Task: estimate the DFT (r2SCAN) result for potassium cadmium palladium fluoride (K3Cd2PdF9) [P-3m1].
Answer: occupation n_2p per F atom 5.8 and barycentre of the filled part of the F 2p band referenced to the valence band edge E_v -3.61 eV

Task: estimate the DFT (r2SCAN) result for KAsClF3 [P-1].
Answer: occupation n_3p per K atom 6.0, barycentre of the filled part of the K 3p band referenced to the valence band edge E_v -11.32 eV, occupation n_4s per As atom 1.6, barycentre of the filled part of the As 4s band referenced to the valence band edge E_v -7.31 eV, occupation n_4p per As atom 1.4 and barycentre of the filled part of the As 4p band referenced to the valence band edge E_v -4.63 eV